Computed values

AlBP₂ (P3m1) | RPBE | average electron effective mass 0.30 m0
Al₂GaN₃ (I4/mmm) | rev-vdW-DF2 | average electron effective mass 0.47 m0
Al₅N₆Y (P2/m) | r2SCAN | average electron effective mass 0.45 m0
NNaOTi (Pmmn) | r2SCAN | average electron effective mass 0.33 m0